First-principles data

Crystal & Symmetry & Functional & Result \\
\hline
NdOs$_{4}$P$_{12}$ skutterudite & - & r2SCAN meta-GGA & interband ε2 (3 eV) 11; interband ε2 (5 eV) 20 \\
Pd$_{5}$S$_{2}$ & C2/c, monoclinic & r2SCAN meta-GGA & interband ε2 (3 eV) 11; interband ε2 (5 eV) 5.4 \\
Mg$_{4}$Au$_{5}$Bi & P4/mmm, tetragonal & r2SCAN meta-GGA & interband ε2 (3 eV) 6.4; interband ε2 (5 eV) 3.9 \\
Nb$_{3}$GeC & Cmcm, orthorhombic & r2SCAN meta-GGA & interband ε2 (3 eV) 14; interband ε2 (5 eV) 10 \\
Ca$_{2}$Cu$_{4}$GeSi & P-3m1, trigonal & r2SCAN meta-GGA & interband ε2 (0.5 eV) 22; interband ε2 (0.75 eV) 16; interband ε2 (1 eV) 9.7; interband ε2 (1.25 eV) 11; interband ε2 (1.5 eV) 14; interband ε2 (2 eV) 11 \\
Sr$_{4}$Cu$_{2}$Al$_{3}$ & C2/m, monoclinic & r2SCAN meta-GGA & interband ε2 (3 eV) 6.5; interband ε2 (5 eV) 3.7 \\
Ta$_{3}$Ni$_{20}$B$_{6}$ & Fm-3m, cubic & r2SCAN meta-GGA & interband ε2 (3 eV) 19; interband ε2 (5 eV) 9.2 \\
SrIn3 & P63/mmc & r2SCAN meta-GGA & interband ε2 (3 eV) 9.3; interband ε2 (5 eV) 4.4 \\
Ti$_{8}$Al$_{4}$CO$_{3}$ & P-3m1, trigonal & r2SCAN meta-GGA & interband ε2 (0.5 eV) 54; interband ε2 (0.75 eV) 36; interband ε2 (1 eV) 30; interband ε2 (1.25 eV) 32; interband ε2 (1.5 eV) 23; interband ε2 (2 eV) 23 \\
Nb4GaGe & P4/mcc & r2SCAN meta-GGA & interband ε2 (0.5 eV) 52; interband ε2 (0.75 eV) 46; interband ε2 (1 eV) 34; interband ε2 (1.25 eV) 33; interband ε2 (1.5 eV) 31; interband ε2 (2 eV) 24 \\
Ba$_{2}$VSe$_{5}$ & Cm, monoclinic & r2SCAN+rVV10 & interband ε2 (3 eV) 5.1; interband ε2 (5 eV) 4.9 \\
CaLaPd2Pt6B2 & P6/mmm & r2SCAN meta-GGA & interband ε2 (0.5 eV) 87; interband ε2 (0.75 eV) 45; interband ε2 (1 eV) 37; interband ε2 (1.25 eV) 39; interband ε2 (1.5 eV) 19; interband ε2 (2 eV) 20 \\